{"formula": "TbOCl", "sg": "P4/nmm", "xc": "DFT (r2SCAN)", "remark": "4f levels left out", "energy above hull [meV/atom]": 0.0, "density [g/cm³]": 6.86}